Simulation summary

Calculations on PtTa2Se6 (space group C2/m) with r²SCAN+rVV10 yield a volume of the unit cell of 400.9 Å³, a number of atoms in the cell of 18 and a volume per atom of 22.27 Å³.
With PBE, we obtain for HgZnTe2 (space group P6_3mc, #186) a volume of the unit cell (8 atoms) of 264.9 Å³.
With r²SCAN+rVV10, we obtain for Rb3TbY2S6 (space group C2/m) a volume of the unit cell (Z = 2) of 648.7 Å³.
With PET-OMat-S (machine-learned potential), we obtain for In3Al2Sb3As2 (space group R3m, #160) a volume of the unit cell (hexagonal axes) of 934.1 Å³ and a number of formula units Z of 3.
With PBEsol, we obtain for Pb3ZnSe4 (space group Amm2) a volume of the unit cell of 430.2 Å³ and a number of formula units Z of 2.
With PBE, we obtain for LuIn3 (space group Pm-3m, #221) a volume of the unit cell of 98.00 Å³, a number of atoms in the cell of 4 and a volume per atom of 24.50 Å³.
With r2SCAN, we obtain for MgZn2BeO4 (space group I-42m, #121) a volume of the unit cell (16 atoms) of 165.8 Å³ and a volume per atom of 10.36 Å³.
With r2SCAN, we obtain for Ac3AgSiS7 (space group P6_3, #173) a volume of the unit cell (Z = 2) of 599.8 Å³.
With r²SCAN+D4, we obtain for Li5I2Br3 (space group C2/m, #12) a volume of the unit cell of 459.8 Å³ and a number of formula units Z of 2.
With PBE, we obtain for TiCuAl4 (space group Amm2, #38) a volume of the unit cell of 182.6 Å³ and a number of formula units Z of 2.
Calculations on BiGaO3 (space group Pnma, #62) with HSE06 yield a volume of the unit cell (20 atoms) of 232.4 Å³.
Calculations on MgInBr3 (space group Pnma, #62) with r²SCAN+rVV10 yield a volume of the unit cell (20 atoms) of 563.0 Å³.